Computed values

melt-quenched amorphous Y40O60 (at.%), B interstitial by HSE06 hybrid DFT (remark: this method failed its lab check; a learned potential made the glass) -> standard deviation over sites of the +3/+1 transition level above the valence band edge 0.37 eV